First-principles data

Compound	Space group	System	Method	Mean tensile surface stress (τ$_{11}$ + τ$_{22}$)/2 [N/m]
HfVGe	I4/mmm	(103) surface, ending in half a plane of V over Ge	r2SCAN	2.0